| Formula | Symmetry | Case | Method | Remark | Result |
|---|---|---|---|---|---|
| rutile osmium dioxide | - | - | r²SCAN | - | minimum plasma energy over polarizations 3.20 eV; α_sol (flat surface) 39 %; luminous transmittance in daylight (200 nm film) 0.0 %; ratio of the two largest principal plasma energies (smaller/larger) 1; spectral reflectance at 555 nm 73 %; −ε′/ε″ (555 nm) 2.24 |
| KCrTe | P4/nmm | - | r2SCAN+rVV10 | - | atomic volume 29 Å^3/atom |
| Mn2N3Na | Cmc2_1 | - | r²SCAN | - | formation energy from the elements -0.4 eV atom⁻¹ |
| ordered GeAs0.5P0.5 | Cm | two-dimensional structure, layer number N = 1 | revPBE+D3(BJ) | - | surface ionization potential 5.2 eV |
| OsSi | Pm-3m | - | PET-MAD-S 1.6 (machine-learned potential) | - | G_VRH 140.2 GPa; polycrystalline Young's modulus (Hill) 356.2 GPa; elastic tensor component C11 440.8 GPa; elastic tensor component C12 167.3 GPa; elastic tensor component C44 142.6 GPa; νH 0.270 |
| EuO4Se | I4_1/a | - | r²SCAN | the magnetic order is undecided | maximum on-site magnetic moment 6.71 μB; magnetic polarization J 1.00 T; magnitude of the spin polarisation P at the Fermi energy 85 %; lowest energy among non-FM spin configurations, referenced to FM 3 meV per magnetic atom |
| Ca2La2OSb2 | I4/mmm | - | r2SCAN+rVV10 | - | incompressibility 58 GPa |
| AcAgAs2 | P4/nmm | - | r²SCAN | - | formation energy from the elements -0.9 eV atom⁻¹ |
| RbNbS3 | Cmc21 | - | r²SCAN | - | magnetization M 0.0 μB per atom |
| C2HfTa | P-3m1 | - | PBEsol | - | elastic tensor component C13 113.4 GPa; elastic tensor component C33 694.2 GPa; elastic tensor component C44 124.0 GPa; ħω_p (directional average) 5.003 eV; Drude ħω_p (ab-plane component) 5.013 eV; intraband plasma frequency ωp (E ∥ c) 4.983 eV |
| F4LiMo | I4_1md | - | r2SCAN+U | - | formation energy from the elements -2.9 eV atom⁻¹ |
| CoF4Mn | Cmmm | uniaxial strain ε = -0.8% along [100] | LDA+U | - | magnetization M 0.3 μB per atom |